Formula	Space group	Theory	Result
FeB-type NiY	Pnma	r2SCAN	unit cell volume (8 atoms) 160.6 Å³
InScZn	P6_3mc	r2SCAN	unit cell volume (6 atoms) 120.5 Å³
CoGaHo	Pnma	PBE	unit cell volume (12 atoms) 211.2 Å³
AlC2GeNb4	P-6m2	r2SCAN	unit cell volume (Z = 1) 115.6 Å³; volume per atom 14.45 Å³
Hf5Ta2	I4/mmm	r2SCAN+D3(BJ)-ATM	unit cell volume (Z = 2) 293.7 Å³; volume per atom 20.98 Å³
Br2Cl4TiY	P1	LDA	unit cell volume 197.2 Å³; number of formula units Z 1
Ba2SnSbTe5	Cmc21	r2SCAN+rVV10	unit cell volume (36 atoms) 1323 Å³
BaHSiTl	P3m1	PBEsol	unit cell volume 91.96 Å³; number of atoms in the cell 4; volume per atom 22.99 Å³